Computed values

compound; symmetry; case; theory; VBM depth below vacuum [eV]
ordered Cd0.5Hg0.5Te (1 1 0) surface; I-42d; film 11.5 angstroms in thickness; EV93; 4.78